Calculated properties

1. SnSr/ZrO2 interface: r2SCAN with HSE06 band edges (remark: a learned potential made the glass; doubtful) hole barrier 4.35 eV
2. largely disordered CdIr on amorphous Al2O3 with 4.5 O/nm² between them: r2SCAN with HSE06 band edges (remark: a learned potential made the glass; doubtful) hole barrier 3.411 eV
3. V3Ta/HfO2 interface: r2SCAN with HSE06 band edges (remark: a learned potential made the glass; doubtful) hole barrier 4.129 eV
4. amorphous La0.7B0.3O1.29N0.14 on GaN: r2SCAN with hybrid band edges (remark: a learned potential made the glass) hole barrier -0.086 eV
5. amorphous Si0.9Zr0.1O1.22N0.52 on 4H-SiC: r2SCAN with hybrid band edges (remark: a learned potential made the glass) hole barrier 1.278 eV
6. crystalline W3VN4/HfO2 interface, with 4.5 interfacial O atoms per nm²: r2SCAN with HSE06 band edges (remark: a learned potential made the glass; doubtful) hole barrier 3.108 eV
7. 4H-SiC channel with a TiO1.71N0.19 dielectric: r2SCAN with hybrid band edges (remark: a learned potential made the glass) hole barrier 1.411 eV
8. Pd3Ni/ZrO2 interface: r2SCAN with HSE06 band edges (remark: a learned potential made the glass; doubtful) hole barrier 3.07 eV